Calculated properties

DFT-r2SCAN run on BaSrSi4 (Pnma, orthorhombic) finished: elastic stiffness constant C44 = 21.0 GPa, elastic stiffness constant C55 = 26.9 GPa, elastic stiffness constant C66 = 23.8 GPa
DFT-HSE06 run on NaLi3SiO4 (I41/a), interstitial O finished: ε(0/1+) − Ev = 0.83 eV, Ec − ε(0/1+) = 5.64 eV, ε(1−/0) − Ev = 3.26 eV, Ec − ε(1−/0) = 3.21 eV, ε(2−/1−) − Ev = 4.12 eV, Ec − ε(2−/1−) = 2.36 eV
DFT-r2SCAN run on In2GaAlS6 (C2/c, monoclinic) finished: average Bader volume per In atom = 16.3 Å^3, average Bader volume per Ga atom = 12.6 Å^3, average Bader volume per Al atom = 5.2 Å^3, average Bader volume per S atom = 30.1 Å^3
DFT-r2SCAN run on MgRhIrSi (F-43m) finished: Rh 4d partial density of states at the Fermi level per eV per Rh atom = 0.54, Ir 5d partial density of states at the Fermi level per eV per Ir atom = 0.40, Si 3p partial density of states at the Fermi level per eV per Si atom = 0.19
DFT-HSE06 run on chalcopyrite CuGaS2 (I-42d), -0.75% biaxial strain in the (001) plane finished: lattice parameter a = 5.325 Å, unit-cell parameter c = 10.62 Å, ρ_calc = 4.352 g cm⁻³, avg. NN distance rNN = 2.297 Å, minimum first-shell coordination distance d_min of S = 2.290 Å, largest S–ligand distance in the first coordination shell = 2.318 Å [expt.: unstrained CuGaS2 (chalcopyrite, I-42d): a = 5.36, c = 10.49 Å (298 K); unstrained CuGaS2 (gallite, I-42d): density 4.35 g/cm³ (calculated from X-ray cell)]
DFT-r2SCAN run on ScCo2 (P63/mmc) finished: ρ_calc = 6.55 g cm⁻³
PBEsol+U run on LaLuCu2O2S2 (P4mm, tetragonal) (remark: without LO-TO splitting) finished: ω_max(Γ) = 513 cm^-1
r²SCAN+U run on MnInTaO6 (P4_2nm, tetragonal) finished: bulk modulus divided by modulus of rigidity = 2.19, longitudinal wave speed cL = 6.97 km/s, transverse acoustic velocity = 3.71 km/s, average speed of sound = 4.15 km/s, Debye temperature TD = 552 K, κph,min = 1.6 W m⁻¹ K⁻¹
r²SCAN+rVV10 run on Sn2TeS (Pmc2_1, orthorhombic) finished: elastic stiffness constant C11 = 71.8 GPa, elastic stiffness constant C12 = 29.2 GPa, elastic stiffness constant C13 = 12.2 GPa, elastic stiffness constant C22 = 34.5 GPa, elastic stiffness constant C23 = 14.6 GPa, elastic stiffness constant C33 = 57.9 GPa
DFT-r2SCAN run on BaSnN2 (I-42d, tetragonal) finished: bulk modulus K = 88 GPa
DFT-r2SCAN run on InAl4P5 (I-4m2, tetragonal), Cd at the In position, 1 in 5 finished: lattice parameter a = 3.916 Å, unit-cell parameter c = 28.02 Å, ⟨dNN⟩ (dopant site, 4-fold coordination) = 2.532 Å, relative change in volume per atom = -0.069 %
DD-RSH-CAM run on Li8TaNb7O24 (R3, rhombohedral), N at the O position, site 9b at 0.15 0.67 0.72 finished: ε(2+/3+) − Ev = 2.87 eV, Ec − ε(2+/3+) = 3.34 eV